Compound; Space group; Case; Functional; Result
LaYBi; I4/mmm, no. 139; -; r2SCAN+rVV10; "colour CIELAB (L*) 72; colour CIELAB (a*) 2; colour CIELAB (b*) 4; colour CIELAB (C*) 4"
Cu2MoSe4; P-42m; at 300 K; r2SCAN+rVV10; "lattice thermal conductivity (a) 6.7 W/(m K); lattice thermal conductivity (b) 6.7 W/(m K); lattice thermal conductivity (c) 1.2 W/(m K)"